Simulation summary

| compound | symmetry | functional | unit cell volume (Z = 2) [Å³] |
|---|---|---|---|
| monoclinic PtPdTe2Se2 | #14 | DFT-r2SCAN | 266.3 |